{"formula": "Mg3CdCl8", "sg": "R-3m", "xc": "r2SCAN+rVV10", "energy spacing of the two uppermost valence bands [eV]": 0.00}
{"formula": "CsRbHfO₃", "sg": "Cmcm", "xc": "DFT-r2SCAN", "energy spacing of the two uppermost valence bands [eV]": 0.00}
{"formula": "Li4CuI5", "sg": "R3m", "xc": "r2SCAN+rVV10", "energy spacing of the two uppermost valence bands [eV]": 0.00}
{"formula": "KBaAsO₄", "sg": "Pnma", "xc": "DFT-r2SCAN", "energy spacing of the two uppermost valence bands [eV]": 0.00}
{"formula": "ordered CuAlTe₁.₅S₀.₅", "sg": "C2", "xc": "r2SCAN+rVV10", "energy spacing of the two uppermost valence bands [eV]": 0.12}
{"formula": "Mg2AlSbO6", "sg": "R3", "xc": "DFT-r2SCAN", "energy spacing of the two uppermost valence bands [eV]": 0.01}
{"formula": "LiAc₄AgO₈", "sg": "Cmmm", "xc": "DFT-r2SCAN", "energy spacing of the two uppermost valence bands [eV]": 0.00}
{"formula": "KBCF₆", "sg": "P2₁/c", "xc": "DFT-r2SCAN", "energy spacing of the two uppermost valence bands [eV]": 0.00}
{"formula": "Cs₄Au₂HBr", "sg": "P2/m", "xc": "r2SCAN+rVV10", "energy spacing of the two uppermost valence bands [eV]": 0.80}
{"formula": "Ca₂HfSe₄", "sg": "Pbam", "xc": "r2SCAN+rVV10", "energy spacing of the two uppermost valence bands [eV]": 0.23}
{"formula": "Sb₂O₅", "sg": "Pbam", "xc": "DFT-r2SCAN", "energy spacing of the two uppermost valence bands [eV]": 0.19}
{"formula": "K2CaHfSe4", "sg": "P2/m", "xc": "r2SCAN+rVV10", "energy spacing of the two uppermost valence bands [eV]": 0.19}
{"formula": "CaCuScTe₂Se", "sg": "Cmcm", "xc": "DFT-r2SCAN", "energy spacing of the two uppermost valence bands [eV]": 0.00}
{"formula": "C₄H₁₄Na₂O₉S₄", "sg": "Pc", "xc": "r2SCAN+rVV10", "energy spacing of the two uppermost valence bands [eV]": 0.00}
{"formula": "C₁₀H₁₆O₁₀Zn", "sg": "P-1", "xc": "r2SCAN+rVV10", "energy spacing of the two uppermost valence bands [eV]": 1.17}
{"formula": "C₁₃H₁₈BrNO₂S", "sg": "P-1", "xc": "r2SCAN+rVV10", "energy spacing of the two uppermost valence bands [eV]": 0.02}
{"formula": "BeCN₂", "sg": "I-4m2", "xc": "DFT-r2SCAN", "energy spacing of the two uppermost valence bands [eV]": 0.00}
{"formula": "Zn₃(BO₃)(PO₄)", "sg": "P-6", "xc": "DFT-r2SCAN", "energy spacing of the two uppermost valence bands [eV]": 0.00}
{"formula": "Cs₂Na₃InO₄", "sg": "P2₁/c", "xc": "DFT-r2SCAN", "energy spacing of the two uppermost valence bands [eV]": 0.00}
{"formula": "CuNO3", "sg": "R-3c", "xc": "DFT-r2SCAN", "energy spacing of the two uppermost valence bands [eV]": 0.00}
{"formula": "C10H12Br2O2", "sg": "P-1", "xc": "r2SCAN+rVV10", "energy spacing of the two uppermost valence bands [eV]": 0.04}
{"formula": "Ba₂ZrSe₄", "sg": "I4/mmm", "xc": "r2SCAN+rVV10", "energy spacing of the two uppermost valence bands [eV]": 0.08}
{"formula": "La₂MoTe₃O₁₂", "sg": "Pnma", "xc": "DFT-r2SCAN", "energy spacing of the two uppermost valence bands [eV]": 0.00}
{"formula": "K₂NiSb₂", "sg": "Cmcm", "xc": "r2SCAN+rVV10", "energy spacing of the two uppermost valence bands [eV]": 0.34}
{"formula": "FeTeS", "sg": "Pmn2₁", "xc": "DFT-r2SCAN", "energy spacing of the two uppermost valence bands [eV]": 0.32}
{"formula": "AlAsS₄", "sg": "I222", "xc": "r2SCAN+rVV10", "energy spacing of the two uppermost valence bands [eV]": 0.50}
{"formula": "K2PdS2", "sg": "Immm", "xc": "DFT-r2SCAN", "energy spacing of the two uppermost valence bands [eV]": 0.40}
{"formula": "ordered K₀.₅Li₀.₅SnCl₃", "sg": "P1", "xc": "r2SCAN+rVV10", "energy spacing of the two uppermost valence bands [eV]": 0.44}
{"formula": "Sr₂GeTe₄", "sg": "Ama2", "xc": "r2SCAN+rVV10", "energy spacing of the two uppermost valence bands [eV]": 0.00}
{"formula": "La₃BiS₆", "sg": "R-3", "xc": "r2SCAN+rVV10", "energy spacing of the two uppermost valence bands [eV]": 0.28}
{"formula": "TlCu₂Br₂Cl", "sg": "Cmcm", "xc": "r2SCAN+rVV10", "energy spacing of the two uppermost valence bands [eV]": 0.00}
{"formula": "NaTlZnCl₄", "sg": "P2₁/m", "xc": "r2SCAN+rVV10", "energy spacing of the two uppermost valence bands [eV]": 0.00}